Ba<sub>2</sub>InSi (No. 38) was studied in r2SCAN, where its energy above the ground-state hull equals 59 meV/atom, its E<sub>coh</sub> equals 3.28 eV atom⁻¹, its D(E<sub>F</sub>) equals 0.52 per eV per atom, its bare Sommerfeld coefficient equals 4.92 mJ/(mol K²) and its density equals 4.70 g/cm3.